| crystal | space group | functional | result |
|---|---|---|---|
| SrPtP | P-6m2 | DFT-r2SCAN | Drude plasma frequency 5.13 eV; square root of the mean-square Fermi velocity 7.57 ×10⁵ m/s; λ × ρ_0 15.4 ×10⁻¹⁶ Ω m²; minimum plasma frequency 1.52 eV; maximum plasma energy ħω_p 6.18 eV; product of bulk resistivity and mean free path (ρ_0λ) along the optimal axis 11.0 ×10⁻¹⁶ Ω m² |
| BaY4Zn5 | P4/mmm | DFT-r2SCAN | Drude plasma frequency 3.48 eV; square root of the mean-square Fermi velocity 3.69 ×10⁵ m/s; λ × ρ_0 16.6 ×10⁻¹⁶ Ω m²; minimum plasma frequency 2.41 eV; maximum plasma energy ħω_p 3.90 eV; product of bulk resistivity and mean free path (ρ_0λ) along the optimal axis 13.3 ×10⁻¹⁶ Ω m² |
| CaMn4P12 | Im-3 | DFT-r2SCAN | Drude plasma frequency 1.84 eV; square root of the mean-square Fermi velocity 2.63 ×10⁵ m/s; λ × ρ_0 41.2 ×10⁻¹⁶ Ω m²; transport spin polarisation -67 % |
| Ba2MgRh4Sb3 | P-4m2 | DFT-r2SCAN | Drude plasma frequency 3.36 eV; square root of the mean-square Fermi velocity 3.74 ×10⁵ m/s; λ × ρ_0 18.4 ×10⁻¹⁶ Ω m²; minimum plasma frequency 2.68 eV; maximum plasma energy ħω_p 3.65 eV; product of bulk resistivity and mean free path (ρ_0λ) along the optimal axis 15.7 ×10⁻¹⁶ Ω m² |
| Ca4Pd3Bi8 | P-4m2 | r2SCAN+rVV10 | Drude plasma frequency 4.28 eV; square root of the mean-square Fermi velocity 6.14 ×10⁵ m/s; λ × ρ_0 19.1 ×10⁻¹⁶ Ω m²; minimum plasma frequency 1.77 eV; maximum plasma energy ħω_p 5.09 eV; product of bulk resistivity and mean free path (ρ_0λ) along the optimal axis 14.0 ×10⁻¹⁶ Ω m² |
| Y6PdSi2 | P-62m | DFT-r2SCAN | Drude plasma frequency 1.79 eV; square root of the mean-square Fermi velocity 2.00 ×10⁵ m/s; λ × ρ_0 36.7 ×10⁻¹⁶ Ω m²; minimum plasma frequency 1.17 eV; maximum plasma energy ħω_p 2.63 eV; product of bulk resistivity and mean free path (ρ_0λ) along the optimal axis 19.2 ×10⁻¹⁶ Ω m² |
| ZrFe3 | R-3m | DFT-r2SCAN | Drude plasma frequency 3.08 eV; square root of the mean-square Fermi velocity 3.60 ×10⁵ m/s; λ × ρ_0 19.5 ×10⁻¹⁶ Ω m²; minimum plasma frequency 2.81 eV; maximum plasma energy ħω_p 3.21 eV; product of bulk resistivity and mean free path (ρ_0λ) along the optimal axis 17.8 ×10⁻¹⁶ Ω m² |
| Gd2Pd6Si | R-3m | DFT-r2SCAN | Drude plasma frequency 4.23 eV; square root of the mean-square Fermi velocity 6.20 ×10⁵ m/s; λ × ρ_0 18.2 ×10⁻¹⁶ Ω m²; minimum plasma frequency 3.46 eV; maximum plasma energy ħω_p 5.45 eV; product of bulk resistivity and mean free path (ρ_0λ) along the optimal axis 11.8 ×10⁻¹⁶ Ω m² |
| La5Ni5Cu2 | C2/m | DFT-r2SCAN | Drude plasma frequency 2.64 eV; square root of the mean-square Fermi velocity 2.83 ×10⁵ m/s; λ × ρ_0 21.6 ×10⁻¹⁶ Ω m²; minimum plasma frequency 2.15 eV; maximum plasma energy ħω_p 3.05 eV; product of bulk resistivity and mean free path (ρ_0λ) along the optimal axis 17.5 ×10⁻¹⁶ Ω m² |
| NbVSe5 | P21/m | r2SCAN+rVV10 | Drude plasma frequency 1.69 eV; square root of the mean-square Fermi velocity 2.75 ×10⁵ m/s; λ × ρ_0 53.6 ×10⁻¹⁶ Ω m²; minimum plasma frequency 0.30 eV; maximum plasma energy ħω_p 2.80 eV; product of bulk resistivity and mean free path (ρ_0λ) along the optimal axis 19.5 ×10⁻¹⁶ Ω m² |
| hexagonal Ni2In | P63/mmc | DFT-r2SCAN | Drude plasma frequency 4.23 eV; square root of the mean-square Fermi velocity 4.54 ×10⁵ m/s; λ × ρ_0 12.9 ×10⁻¹⁶ Ω m²; minimum plasma frequency 3.00 eV; maximum plasma energy ħω_p 4.72 eV; product of bulk resistivity and mean free path (ρ_0λ) along the optimal axis 10.5 ×10⁻¹⁶ Ω m² |
| Ca2PdZn3Al4 | P-4m2 | DFT-r2SCAN | Drude plasma frequency 5.76 eV; square root of the mean-square Fermi velocity 7.82 ×10⁵ m/s; λ × ρ_0 12.0 ×10⁻¹⁶ Ω m²; minimum plasma frequency 5.18 eV; maximum plasma energy ħω_p 6.02 eV; product of bulk resistivity and mean free path (ρ_0λ) along the optimal axis 10.8 ×10⁻¹⁶ Ω m² |
| MgHfZr2C | P4/mmm | DFT-r2SCAN | Drude plasma frequency 3.79 eV; square root of the mean-square Fermi velocity 4.82 ×10⁵ m/s; λ × ρ_0 16.7 ×10⁻¹⁶ Ω m²; minimum plasma frequency 3.78 eV; maximum plasma energy ħω_p 3.81 eV; product of bulk resistivity and mean free path (ρ_0λ) along the optimal axis 15.8 ×10⁻¹⁶ Ω m² |
| Pd12Cu6Ge | R-3 | DFT-r2SCAN | Drude plasma frequency 3.32 eV; square root of the mean-square Fermi velocity 2.99 ×10⁵ m/s; λ × ρ_0 16.9 ×10⁻¹⁶ Ω m²; minimum plasma frequency 2.95 eV; maximum plasma energy ħω_p 3.95 eV; product of bulk resistivity and mean free path (ρ_0λ) along the optimal axis 12.4 ×10⁻¹⁶ Ω m² |
| La2AgGa3Al4 | P-4m2 | DFT-r2SCAN | Drude plasma frequency 2.69 eV; square root of the mean-square Fermi velocity 4.94 ×10⁵ m/s; λ × ρ_0 38.7 ×10⁻¹⁶ Ω m²; minimum plasma frequency 1.79 eV; maximum plasma energy ħω_p 3.04 eV; product of bulk resistivity and mean free path (ρ_0λ) along the optimal axis 31.3 ×10⁻¹⁶ Ω m² |
| BaSrIn4 | Imm2 | DFT-r2SCAN | Drude plasma frequency 2.38 eV; square root of the mean-square Fermi velocity 5.84 ×10⁵ m/s; λ × ρ_0 54.1 ×10⁻¹⁶ Ω m²; minimum plasma frequency 1.97 eV; maximum plasma energy ħω_p 2.94 eV; product of bulk resistivity and mean free path (ρ_0λ) along the optimal axis 37.6 ×10⁻¹⁶ Ω m² |